DFT results

GGA-PBEsol gives SrLa2HfO6 (R-3) a cell volume V (hexagonal axes, 30 atoms) of 467.5 Å³.
r²SCAN predicts that LaYBi (P4/nmm) has a unit cell volume of 197.3 Å³, a number of atoms in the cell of 6 and a volume per atom of 32.88 Å³.
LDA predicts that CdSn₂S₃ (Imm2) (remark: doubtful) has a volume of the conventional unit cell of 267.1 Å³ and a number of atoms in the cell of 12.
r2SCAN+rVV10 gives ZnCrTiSe₃S (Imm2) a unit cell volume (Z = 4) of 566.2 Å³.